Calculated properties

r2SCAN with HSE06 band edges predicts that a Ca antisite on the Y site in CaY₂ZrO₆ in R3, #146 (3a site at (0, 0, 0.72)) has a unpaired electrons (charge +1) of 0.00, a unpaired electrons (charge 0) of 1 and a unpaired electrons (charge -1) of 0.00.